GaAlAsSb in P3m1, No. 156, (0001)-plane biaxial strain: -2.4%; r2SCAN+D4; volume 24.6 Å³/atom
Mg₂In in P1̄, No. 2; r2SCAN; states at the Fermi level 0.38 per eV per atom
Ag₃In in Pmm2, No. 25; r2SCAN; plasma frequency 7.72 eV; rms Fermi velocity 12.5 ×10⁵ m/s; resistivity times mean free path 10.9 ×10⁻¹⁶ Ω m²; lowest plasma frequency 7.20 eV; highest plasma frequency 7.98 eV; resistivity times mean free path along best axis 10.3 ×10⁻¹⁶ Ω m²
Ba₅As₂PO in Cmc2₁, No. 36; r2SCAN+rVV10; nearest neighbours (Ba–O) 2.54 Å; nearest neighbours (As–P) 3.21 Å; nearest neighbours (Ba–P) 3.21 Å; nearest neighbours (Ba–As) 3.22 Å
Am₄Pd₃Cu in Pmm2, No. 25; r2SCAN; states at Fermi level with spin-orbit coupling 1.09 per eV per atom
SrO2 in Pnma, holes; HSE06+SOC; Seebeck coefficient at 300 K (doping 1e+18 per cm³) 652 μV/K; Seebeck coefficient at 300 K (doping 1e+19 per cm³) 455 μV/K; Seebeck coefficient at 300 K (doping 1e+20 per cm³) 268 μV/K; Seebeck coefficient at 300 K (doping 1e+21 per cm³) 138 μV/K
Ta5Ir4Pd in P4/mmm; r2SCAN; colour CIELAB (L*) 75; colour CIELAB (a*) -2; colour CIELAB (b*) -6; colour CIELAB (C*) 6
CaTi3O5 in P21/m; r2SCAN+U; largest atomic moment 0.89 μB; magnetisation 0.00 T; lead of parallel spins over the best other order -143 meV per magnetic atom